Calculated properties

r2SCAN+U predicts that KBiFe2O5 (potassium bismuth iron oxide) (P3) has a conventional cell volume (Z = 2) of 279.0 Å³ and a volume per atom of 15.50 Å³.

HSE06+D3 gives MgAl2Se4 (magnesium aluminum selenide) (R-3m) a conventional cell volume (hexagonal axes) of 506.3 Å³ and a number of atoms in the cell of 21.

EAM (force field) predicts that Pd4Au5 intermetallic (I4/mmm) has a conventional cell volume (Z = 2) of 287.3 Å³.

BLYP predicts that RbCa2AsSe (I-4m2) has a conventional cell volume (Z = 2) of 429.0 Å³ and a volume per atom of 42.90 Å³.

SevenNet-l3i5 (machine-learned potential) gives Sr3Ca3Nb2O8 (strontium calcium niobium oxide) (Fmmm) a conventional cell volume (64 atoms) of 928.5 Å³.

r2SCAN+D3(BJ) predicts that GaSe (C2/m) has a conventional cell volume of 593.1 Å³ and a number of atoms in the cell of 24.

r²SCAN gives MgPd2Cu (I4/mmm) a conventional cell volume (16 atoms) of 227.0 Å³.

r2SCAN+U predicts that Ag8Cr3O13 (P-4) has a conventional cell volume of 357.4 Å³ and a number of formula units Z of 1.

r2SCAN+D3(BJ) gives AgCOBr (Pmn2_1) a conventional cell volume (Z = 2) of 176.3 Å³ and a volume per atom of 22.04 Å³.

GGA-PBEsol predicts that HfZr5GaSb2 (hafnium zirconium gallium antimonide) (Amm2) has a conventional cell volume of 381.6 Å³ and a number of atoms in the cell of 18.

r²SCAN predicts that RhPdGa intermetallic (Pnma) has a conventional cell volume (Z = 4) of 169.6 Å³ and a volume per atom of 14.13 Å³.

MACE-MPA-0 (machine-learned potential) gives Ta3Si4C5Ge2 (Cm) a conventional cell volume (28 atoms) of 353.8 Å³.

vdW-DF2 gives CsCl-type GdRh a conventional cell volume (Z = 1) of 45.08 Å³.

r²SCAN predicts that Sr2Mg6IrPd intermetallic (Fm-3m) has a conventional cell volume (40 atoms) of 1050 Å³.

GGA-PBE predicts that CsMnBi (P4/nmm) has a conventional cell volume of 221.5 Å³ and a number of formula units Z of 2.

GGA-PBE predicts that BaPbTi2O6 (barium lead titanium oxide) (Pmm2) has a conventional cell volume (10 atoms) of 140.2 Å³.

r2SCAN+rVV10 predicts that NaMo3Te3 (sodium molybdenum telluride) (P6_3/m) has a conventional cell volume of 340.9 Å³ and a number of formula units Z of 2.

GGA-PBEsol predicts that CrGa3 (I4/mmm) (remark: not the ground state) has a conventional cell volume (16 atoms) of 228.2 Å³ and a volume per atom of 14.26 Å³.

GGA-PBEsol gives LaRhSi3 (I4mm) a conventional cell volume of 176.0 Å³ and a number of atoms in the cell of 10.

r²SCAN gives AuCu3-type ScPd3 a conventional cell volume of 63.09 Å³ and a number of atoms in the cell of 4.

optB88-vdW gives Ta2Al3Pb (Fmmm) a conventional cell volume of 543.9 Å³, a number of formula units Z of 4 and a volume per atom of 22.66 Å³.

GGA-PBEsol gives BaAg4La intermetallic (F-43m) a conventional cell volume (24 atoms) of 557.8 Å³.

PET-OMat-S (machine-learned potential) predicts that SrRuSn3 (I4mm) has a conventional cell volume of 267.0 Å³ and a number of atoms in the cell of 10.

GGA-PBEsol gives Heusler Ni2VSn a conventional cell volume of 211.9 Å³, a number of atoms in the cell of 16 and a volume per atom of 13.24 Å³.